{"formula": "chalcopyrite copper aluminum sulfide", "case": "Cr incorporated on the Cu sublattice (CrCu), substitution level 1/10", "xc": "r2SCAN meta-GGA", "net spin moment of the cell [μB]": 5, "largest spin moment on one atom [μB]": 3.908}
{"formula": "Mg4Zn4S7Se", "sg": "Pm", "case": "neutral Zn vacancy (site 4 of 4), 32-atom cell", "xc": "DFT (PBEsol)", "remark": "doubtful", "net spin moment of the cell [μB]": 0.164, "largest spin moment on one atom [μB]": 0.060}
{"formula": "InAl3P2As2", "sg": "Amm2", "case": "neutral As vacancy (next to 2 Al and 2 In), 32-atom cell", "xc": "rVV10", "remark": "doubtful: the moment doesn't fit the electron count, so bands are partly filled on this k-mesh", "net spin moment of the cell [μB]": 0.701, "largest spin moment on one atom [μB]": 0.047}
{"formula": "rhombohedral Ni₂CaP₂O₈", "sg": "R-3", "case": "neutral O vacancy defect (VO) (1-fold site), 52-atom host supercell", "xc": "DFT (PBEsol)", "net spin moment of the cell [μB]": 0.000, "largest spin moment on one atom [μB]": 1.569}
{"formula": "α-boron", "sg": "R-3m", "case": "Be substitutional (BeB) (6-fold site), substitution level 1/48", "xc": "r2SCAN+rVV10", "net spin moment of the cell [μB]": 1, "largest spin moment on one atom [μB]": 0.252}
{"formula": "rhombohedral IrCa₄O₆", "sg": "R-3c", "case": "Nb incorporated on the Ir sublattice (NbIr), substitution level 1/4", "xc": "rev-vdW-DF2", "net spin moment of the cell [μB]": 2, "largest spin moment on one atom [μB]": 0.556}
{"formula": "beta-bismuth niobate", "case": "Gd incorporated on the Bi sublattice (GdBi) (6-fold site), substitution level 1/4", "xc": "r2SCAN meta-GGA", "net spin moment of the cell [μB]": 7, "largest spin moment on one atom [μB]": 6.750}
{"formula": "ZrSiO4", "sg": "I41/amd", "case": "V substituting for Zr, 1 in 8", "xc": "TM", "net spin moment of the cell [μB]": 0.999, "largest spin moment on one atom [μB]": 0.990}
{"formula": "monoclinic GaCsSe₂", "sg": "C2/c", "case": "neutral Cs vacancy defect (VCs), 32-atom host supercell", "xc": "PBEsol0", "remark": "doubtful", "net spin moment of the cell [μB]": 1}
{"formula": "orthorhombic ordered Ba₀.₅Ca₀.₅SnO₃", "sg": "Pmn2₁", "case": "N incorporated on the O sublattice (NO) (site 1 of 4), substitution level 1/24", "xc": "r2SCAN meta-GGA", "net spin moment of the cell [μB]": 1, "largest spin moment on one atom [μB]": 0.741}
{"formula": "orthorhombic PbNa₂I₄", "sg": "Cmmm", "case": "Ga incorporated on the Pb sublattice (GaPb), substitution level 1/4", "xc": "DFT-LDA", "remark": "doubtful: the moment doesn't fit the electron count, so bands are partly filled on this k-mesh", "net spin moment of the cell [μB]": 0.772, "largest spin moment on one atom [μB]": 0.238}
{"formula": "CdI2-type silicon disulfide", "case": "Mn incorporated on the Si sublattice (MnSi), substitution level 1/9", "xc": "r2SCAN+rVV10", "net spin moment of the cell [μB]": 3, "largest spin moment on one atom [μB]": 3.104}
{"formula": "triclinic Hg₃Cs₂I₈", "sg": "P1", "case": "Se incorporated on the I sublattice (SeI) (site 4 of 5), substitution level 1/16", "xc": "TM", "net spin moment of the cell [μB]": 1, "largest spin moment on one atom [μB]": 0.354}
{"formula": "stannite CZGSe", "case": "Co incorporated on the Cu sublattice (CoCu), substitution level 1/8", "xc": "vdW-DF2", "remark": "doubtful: the moment doesn't fit the electron count, so bands are partly filled on this k-mesh", "net spin moment of the cell [μB]": 2.37, "largest spin moment on one atom [μB]": 1.871}
{"formula": "monoclinic ordered Cs₁.₅K₀.₅AuP", "sg": "Pm", "case": "neutral F interstitial defect (Fᵢ), 32-atom host supercell", "xc": "r2SCAN0", "net spin moment of the cell [μB]": 1, "largest spin moment on one atom [μB]": 0.298}
{"formula": "monoclinic silver sulphite (Ag₂SO₃)", "sg": "P2₁/c", "case": "Ga incorporated on the S sublattice (GaS), substitution level 1/8", "xc": "r2SCAN meta-GGA", "net spin moment of the cell [μB]": 1, "largest spin moment on one atom [μB]": 0.245}
{"formula": "K6Fe2O5", "sg": "Cm", "case": "neutral O vacancy (site 3 of 3), 26-atom cell", "xc": "r2SCAN meta-GGA", "remark": "doubtful: the cell isn't fully relaxed", "net spin moment of the cell [μB]": 0.000, "largest spin moment on one atom [μB]": 3.265}
{"formula": "In2Al4N5As", "sg": "P3m1, no. 156", "case": "Er-for-In substitution (site 2 of 2), 1 in every 8 substituted", "xc": "DFT (PBEsol)", "remark": "doubtful", "net spin moment of the cell [μB]": 2.847, "largest spin moment on one atom [μB]": 2.658}
{"formula": "chalcopyrite magnesium silicon arsenide", "sg": "I-42d", "case": "Ru incorporated on the Mg sublattice (RuMg), substitution level 1/10", "xc": "mTASK", "net spin moment of the cell [μB]": 2.002, "largest spin moment on one atom [μB]": 1.388}
{"formula": "orthorhombic LiH₂SeI", "sg": "Pmma", "case": "As incorporated on the Se sublattice (AsSe), substitution level 1/8", "xc": "r2SCAN meta-GGA", "net spin moment of the cell [μB]": 1, "largest spin moment on one atom [μB]": 0.413}
{"formula": "orthorhombic ordered Ga₀.₅Al₀.₅P₀.₆₂₅As₀.₃₇₅", "sg": "Pmm2", "case": "neutral antisite P on the Ga sublattice (PGa) (site 2 of 4), 32-atom host supercell", "xc": "r2SCAN meta-GGA", "remark": "doubtful", "net spin moment of the cell [μB]": 0.220, "largest spin moment on one atom [μB]": 0.028}
{"formula": "Sc7NiBr12", "sg": "R-3", "case": "neutral Sc vacancy (next to 6 Br), 40-atom cell", "xc": "DFT (PBEsol)", "net spin moment of the cell [μB]": 0.992, "largest spin moment on one atom [μB]": 0.044}
{"formula": "trigonal Mo₂FeCsO₈", "sg": "P-3", "case": "neutral Mo vacancy defect (VMo), 36-atom host supercell", "xc": "DFT (PBEsol)", "remark": "not the ground state", "net spin moment of the cell [μB]": 15, "largest spin moment on one atom [μB]": 3.808}
{"formula": "tetragonal NiK₃O₂", "sg": "P4₁2₁2", "case": "neutral H interstitial defect (Hᵢ), 24-atom host supercell", "xc": "mBEEF", "net spin moment of the cell [μB]": 5, "largest spin moment on one atom [μB]": 1.348}
{"formula": "2H-CuYO₂", "case": "Ni incorporated on the Cu sublattice (NiCu), substitution level 1/8", "xc": "AK13", "net spin moment of the cell [μB]": 0.998, "largest spin moment on one atom [μB]": 0.943}
{"formula": "orthorhombic Ag₃PSe₄", "sg": "Pmn2₁", "case": "Si incorporated on the Se sublattice (SiSe) (site 1 of 3), with 12.5% silicon", "xc": "HSE06 hybrid DFT", "remark": "doubtful", "net spin moment of the cell [μB]": 0.497, "largest spin moment on one atom [μB]": 0.094}
{"formula": "monoclinic InLaSr₂Te₄", "sg": "P2/m", "case": "neutral antisite La on the Sr sublattice (LaSr) (site 1 of 2), 32-atom host supercell", "xc": "HSE06 hybrid DFT", "remark": "doubtful", "net spin moment of the cell [μB]": 0.000, "largest spin moment on one atom [μB]": 0.000}
{"formula": "orthorhombic ZnKRbGe", "sg": "Amm2", "case": "neutral K self-interstitial (Kᵢ), 32-atom host supercell", "xc": "r2SCAN meta-GGA", "remark": "doubtful", "net spin moment of the cell [μB]": 0.237, "largest spin moment on one atom [μB]": 0.013}
{"formula": "Hg4Zn2Se3Te3", "sg": "Pm", "case": "As substituting for Te (next to 4 Hg), 1 in 6", "xc": "r2SCAN0", "remark": "doubtful", "net spin moment of the cell [μB]": 0.001, "largest spin moment on one atom [μB]": 0.002}
{"formula": "monoclinic lanthanum oxyorthosilicate (La₂SiO₅)", "sg": "P2₁/c", "case": "H incorporated on the O sublattice (HO) (site 4 of 5), substitution level 1/40", "xc": "r2SCAN+D4", "net spin moment of the cell [μB]": 1, "largest spin moment on one atom [μB]": 0.068}
{"formula": "tetragonal NiCo₅Fe₂", "sg": "I4/mmm", "case": "neutral Ni vacancy defect (VNi), 32-atom host supercell", "xc": "DFT (PBEsol)", "net spin moment of the cell [μB]": 54.23, "largest spin moment on one atom [μB]": 2.601}
{"formula": "monoclinic ordered MnClBr₀.₅I₀.₅", "sg": "Cm", "case": "neutral Cl vacancy defect (VCl) (site 1 of 2), 24-atom host supercell", "xc": "rVV10", "net spin moment of the cell [μB]": 0.993, "largest spin moment on one atom [μB]": 4.481}